{"compound": "Ba2CuO2Se", "space_group": "P4/mmm, tetragonal", "method": "r²SCAN", "rms thermal displacement of Se atoms parallel to c at 298 K [Å]": 0.112, "root mean square atomic displacement (Se, ⊥ c, 298 K) [Å]": 0.090}
{"compound": "Ba2GeO4", "space_group": "P21/c, monoclinic", "method": "r²SCAN", "rms displacement of O along the a axis at 298 K [Å]": 0.127, "rms vibrational amplitude of O in the b direction at 298 K [Å]": 0.113, "rms thermal displacement of O atoms parallel to c at 298 K [Å]": 0.127}
{"compound": "C49 HfGe2", "method": "r²SCAN", "rms displacement of Hf along the a axis at 298 K [Å]": 0.063, "rms vibrational amplitude of Hf in the b direction at 298 K [Å]": 0.065, "rms thermal displacement of Hf atoms parallel to c at 298 K [Å]": 0.064, "rms displacement of Ge along the a axis at 298 K [Å]": 0.070, "rms vibrational amplitude of Ge in the b direction at 298 K [Å]": 0.080, "rms thermal displacement of Ge atoms parallel to c at 298 K [Å]": 0.067}
{"compound": "SbSiSe3", "space_group": "R-3", "method": "r2SCAN+rVV10", "rms thermal displacement of Sb atoms parallel to c at 298 K [Å]": 0.168, "root mean square atomic displacement (Sb, ⊥ c, 298 K) [Å]": 0.119, "rms thermal displacement of Si atoms parallel to c at 298 K [Å]": 0.129, "root mean square atomic displacement (Si, ⊥ c, 298 K) [Å]": 0.108, "rms thermal displacement of Se atoms parallel to c at 298 K [Å]": 0.137, "root mean square atomic displacement (Se, ⊥ c, 298 K) [Å]": 0.120}
{"compound": "Ag3CuI4", "space_group": "I-42m", "method": "r2SCAN+rVV10", "rms thermal displacement of Ag atoms parallel to c at 298 K [Å]": 0.249, "root mean square atomic displacement (Ag, ⊥ c, 298 K) [Å]": 0.248, "rms thermal displacement of Cu atoms parallel to c at 298 K [Å]": 0.204, "root mean square atomic displacement (Cu, ⊥ c, 298 K) [Å]": 0.208, "rms thermal displacement of I atoms parallel to c at 298 K [Å]": 0.193, "root mean square atomic displacement (I, ⊥ c, 298 K) [Å]": 0.192}
{"compound": "KSr4(BO3)3", "space_group": "Ama2, orthorhombic", "method": "r²SCAN", "rms displacement of K along the a axis at 298 K [Å]": 0.122, "rms vibrational amplitude of K in the b direction at 298 K [Å]": 0.133, "rms thermal displacement of K atoms parallel to c at 298 K [Å]": 0.152, "rms displacement of Sr along the a axis at 298 K [Å]": 0.089, "rms vibrational amplitude of Sr in the b direction at 298 K [Å]": 0.082, "rms thermal displacement of Sr atoms parallel to c at 298 K [Å]": 0.073}
{"compound": "BaErAgSe3", "space_group": "Cmcm", "method": "r2SCAN+rVV10", "rms displacement of Ag along the a axis at 298 K [Å]": 0.127, "rms vibrational amplitude of Ag in the b direction at 298 K [Å]": 0.122, "rms thermal displacement of Ag atoms parallel to c at 298 K [Å]": 0.114, "rms displacement of Ba along the a axis at 298 K [Å]": 0.092, "rms vibrational amplitude of Ba in the b direction at 298 K [Å]": 0.104, "rms thermal displacement of Ba atoms parallel to c at 298 K [Å]": 0.132}
{"compound": "KLi4NbO5", "space_group": "P-1, triclinic", "method": "r²SCAN", "rms displacement of K along the a axis at 298 K [Å]": 0.130, "rms vibrational amplitude of K in the b direction at 298 K [Å]": 0.143, "rms thermal displacement of K atoms parallel to c at 298 K [Å]": 0.117, "rms displacement of Li along the a axis at 298 K [Å]": 0.099, "rms vibrational amplitude of Li in the b direction at 298 K [Å]": 0.099, "rms thermal displacement of Li atoms parallel to c at 298 K [Å]": 0.104}
{"compound": "In(SeO3)F", "space_group": "P-1, triclinic", "method": "r²SCAN", "rms displacement of O along the a axis at 298 K [Å]": 0.137, "rms vibrational amplitude of O in the b direction at 298 K [Å]": 0.106, "rms thermal displacement of O atoms parallel to c at 298 K [Å]": 0.110, "rms displacement of F along the a axis at 298 K [Å]": 0.081, "rms vibrational amplitude of F in the b direction at 298 K [Å]": 0.154, "rms thermal displacement of F atoms parallel to c at 298 K [Å]": 0.140}
{"compound": "Ru2Si", "space_group": "Pnma, orthorhombic", "method": "r²SCAN", "rms displacement of Ru along the a axis at 298 K [Å]": 0.059, "rms vibrational amplitude of Ru in the b direction at 298 K [Å]": 0.059, "rms thermal displacement of Ru atoms parallel to c at 298 K [Å]": 0.058, "rms displacement of Si along the a axis at 298 K [Å]": 0.082, "rms vibrational amplitude of Si in the b direction at 298 K [Å]": 0.065, "rms thermal displacement of Si atoms parallel to c at 298 K [Å]": 0.072}
{"compound": "LiHgPO4", "space_group": "P-421m", "method": "r2SCAN+rVV10", "rms thermal displacement of O atoms parallel to c at 298 K [Å]": 0.110, "root mean square atomic displacement (O, ⊥ c, 298 K) [Å]": 0.112}
{"compound": "ScAsO3", "space_group": "C2/c, monoclinic", "method": "r²SCAN", "rms displacement of O along the a axis at 298 K [Å]": 0.088, "rms vibrational amplitude of O in the b direction at 298 K [Å]": 0.091, "rms thermal displacement of O atoms parallel to c at 298 K [Å]": 0.085}
{"compound": "SrMg2FeH8", "space_group": "P-3m1, trigonal", "method": "r²SCAN", "rms thermal displacement of H atoms parallel to c at 298 K [Å]": 0.148, "root mean square atomic displacement (H, ⊥ c, 298 K) [Å]": 0.155}
{"compound": "RbSm2Ag3Se5", "space_group": "Cmcm", "method": "r2SCAN+rVV10", "rms displacement of Rb along the a axis at 298 K [Å]": 0.145, "rms vibrational amplitude of Rb in the b direction at 298 K [Å]": 0.139, "rms thermal displacement of Rb atoms parallel to c at 298 K [Å]": 0.154, "rms displacement of Ag along the a axis at 298 K [Å]": 0.130, "rms vibrational amplitude of Ag in the b direction at 298 K [Å]": 0.131, "rms thermal displacement of Ag atoms parallel to c at 298 K [Å]": 0.142}
{"compound": "MnZrTe3", "space_group": "P21/m, monoclinic", "method": "r2SCAN+rVV10", "rms displacement of Mn along the a axis at 298 K [Å]": 0.113, "rms vibrational amplitude of Mn in the b direction at 298 K [Å]": 0.115, "rms thermal displacement of Mn atoms parallel to c at 298 K [Å]": 0.124, "rms displacement of Zr along the a axis at 298 K [Å]": 0.090, "rms vibrational amplitude of Zr in the b direction at 298 K [Å]": 0.079, "rms thermal displacement of Zr atoms parallel to c at 298 K [Å]": 0.080}
{"compound": "KNaSi2O5", "space_group": "P21/c, monoclinic", "method": "r²SCAN", "rms displacement of K along the a axis at 298 K [Å]": 0.142, "rms vibrational amplitude of K in the b direction at 298 K [Å]": 0.132, "rms thermal displacement of K atoms parallel to c at 298 K [Å]": 0.132, "rms displacement of Na along the a axis at 298 K [Å]": 0.115, "rms vibrational amplitude of Na in the b direction at 298 K [Å]": 0.104, "rms thermal displacement of Na atoms parallel to c at 298 K [Å]": 0.116}